First-principles data

LiNiBO3 (lithium nickel borate) (P-1, No. 2) / r2SCAN+U / E(VB) − E(VB−1) in the spin channel of the valence-band maximum 0.02 eV
CoGeAsO6 (C2/c, No. 15) / r2SCAN+U / E(VB) − E(VB−1) in the spin channel of the valence-band maximum 0.11 eV
MgFe2O5 (Cmcm, No. 63) / r2SCAN+U / E(VB) − E(VB−1) in the spin channel of the valence-band maximum 0.00 eV
LiCuPtO4 (Imma, No. 74) / r²SCAN / E(VB) − E(VB−1) in the spin channel of the valence-band maximum 0.35 eV